Computed values

HgSe2Te3Zn4 (space group #160)
functional: Stillinger-Weber (force field)
minimum optical phonon frequency ω_min at the Γ point (imaginary modes negative): 29.29 cm^-1

trigonal barium disilicide (space group #164), (10-10) plane strained biaxially by +1.5%
functional: LDA
minimum optical phonon frequency ω_min at the Γ point (imaginary modes negative): 139.5 cm^-1